Computed values

Tl3Ce3NpSe8 [R-3m] / r2SCAN+rVV10 / magnetic moment per formula unit 6.0 μB
YSb$_{4}$Te$_{3}$ [#221] / DFT-PBE / magnetic moment per formula unit 0.00 μB
SrCa3Ru2O8 [Iba2] / DFT (r2SCAN) / magnetic moment per formula unit 4.00 μB
Mn2P3 [C2/m] / DFT (r2SCAN) / magnetic moment per formula unit 0.00 μB
samarium oxyiodide [#129] / DFT-PBE (remark: 4f moments left out) / magnetic moment per formula unit 0.00 μB
Tl$_{2}$GaAlO$_{4}$ [#146] / hybrid DFT (HSE06) / magnetic moment per formula unit 0.00 μB
LiLuCr$_{3}$O$_{8}$ [#156] / DFT (r2SCAN) (remark: another spin order may be lower) / magnetic moment per formula unit 6.01 μB
BaSrCaFeO$_{6}$ [#216] / r2SCAN+U / magnetic moment per formula unit 4.0 μB